Formula; Space group; System; Functional; Result
zeolite Li-ABW (LiAlSiO₄·H₂O); -; -; r2SCAN; "maximum phonon frequency 3691 1/cm; highest LO phonon frequency at Γ 3691 1/cm; centroid of the phonon DOS 730 1/cm; first-moment Debye temperature 1400 K; largest gap in the vibrational density of states (VDOS) 1965 1/cm; zero-point energy 135.7 meV/atom"
cubic CoNi₃Ga₄; Im3̄m; -; r2SCAN; "maximum local magnetic moment 1.36 μB; saturation magnetization 0.21 T; absolute spin polarisation at the Fermi level 18 %; energy gain of the FM state over the most stable alternative spin configuration 10 meV per magnetic atom"
CdBr2 on GaGeTe; -; -; HSE06 with r²SCAN's spin-orbit shift; "calculated Eg(GaGeTe) 1.58 eV; calculated Eg(CdBr₂) 4.38 eV"
wurtzite aluminum nitride; P6₃mc; N self-interstitial (Nᵢ); HSE06; "(0/-) acceptor level above the valence band 2.71 eV; (0/-) acceptor level below the conduction band 2.89 eV; (-/3-) transition level above the valence band 5.01 eV; (-/3-) transition level below the conduction band 0.58 eV"
orthorhombic CoNi₂Pt₆; Fmmm; -; r2SCAN; "shear modulus 99.3 GPa; tensile modulus 262 GPa; Poisson coefficient 0.32; ρ_calc 17.8 g/cc; bulk modulus B 242 GPa; universal elastic anisotropy index 0.43"
orthorhombic Zr₃Co₆Al₂In; Immm; -; PET-OMat-S (machine-learned potential); "S-wave velocity of the polycrystalline material 3.186 km s⁻¹; Debye temperature derived from elastic moduli 433.9 K"
BaSbS2F; P-1; -; r²SCAN+rVV10; "average Bader charge of Ba 1.62 e; average Bader charge of Sb 1.22 e; average Bader charge of S -0.99 e; average Bader charge of F -0.85 e"
tetragonal TiWIr₆; P4/mmm; -; PBEsol; "lowest optical phonon frequency at Γ (imaginary shown as negative) 121.3 1/cm; e-ph resistivity at 300 K (I ∥ ab) 8.978 μΩ-cm; ρph(300 K) along c 9.197 μΩ-cm; λep 0.226; mean free path of electrons at 300 K 15.74 nm"